{"formula": "ThHfCo2H6", "sg": "R-3m", "xc": "r2SCAN meta-GGA", "number of electrons in occupied 3d states per Co atom": 7.8, "barycentre of the filled part of the Co 3d band referenced to the Fermi energy [eV]": -1.98, "number of electrons in occupied 1s states per H atom": 1.1, "barycentre of the filled part of the H 1s band referenced to the Fermi energy [eV]": -5.88}
{"formula": "Ti3FeRh4", "sg": "C2/m", "xc": "r2SCAN meta-GGA", "number of electrons in occupied 3d states per Ti atom": 2.8, "barycentre of the filled part of the Ti 3d band referenced to the Fermi energy [eV]": -2.78, "number of electrons in occupied 3d states per Fe atom": 6.5, "barycentre of the filled part of the Fe 3d band referenced to the Fermi energy [eV]": -3.22, "number of electrons in occupied 4d states per Rh atom": 8.3, "barycentre of the filled part of the Rh 4d band referenced to the Fermi energy [eV]": -3.36}